Computed values

Co2Cs3O5 (P212121, #19); hybrid DFT (HSE06); maximum local moment m_max 2.99 μB; magnetic polarization J 0.06 T; ferromagnetic stabilization energy relative to the lowest competing magnetic order -192 meV per magnetic atom
Cs2I6LaNa (Fm-3m, #225); r²SCAN+rVV10; magnetization M 0.0 μB per atom
CsCl-type MgPd (Pm-3m, #221); optB88-vdW; compression modulus 100 GPa
rocksalt aluminium nitride; DFT (r2SCAN); Voigt–Reuss–Hill shear modulus 234.4 GPa; Hill-averaged Young's modulus 547.1 GPa; Poisson's ratio (Voigt–Reuss–Hill average) 0.167; longitudinal wave speed c_L in a polycrystal 11.94 km/s; S-wave velocity of the polycrystalline material 7.550 km/s; vs observed: AlN (P63mc): shear modulus = 126 GPa (ceramic, hot-pressed), Young's modulus = 320 GPa (ceramic, hot isostatically pressed), Poisson's ratio = 0.24 (ceramic, substrate material), longitudinal speed of sound = 10570 m/s, or 10.57 km/s; AlN (wurtzite, P63mc): transverse speed of sound = 6333 m/s
CoCsF6 (C2/m, #12); r²SCAN+U; maximum local moment m_max 1.57 μB; magnetic polarization J 0.00 T; ferromagnetic stabilization energy relative to the lowest competing magnetic order -1 meV per magnetic atom
AlIrNiTa (P4mm, #99); DFT (r2SCAN); elastic stiffness c13 171.2 GPa; elastic stiffness c33 345.4 GPa; elastic stiffness c44 141.8 GPa; Poisson's ratio (Voigt–Reuss–Hill average) 0.290; longitudinal wave speed c_L in a polycrystal 5.281 km/s; S-wave velocity of the polycrystalline material 2.872 km/s
Ag3VSe4 (I-43m); PET-MAD-S 1.6 (machine-learned potential); formation energy from the elements -0.3 eV per atom
GaMg3Pd4 (Im-3m, #229); DFT-PBEsol; magnetization M 0.0 μB per atom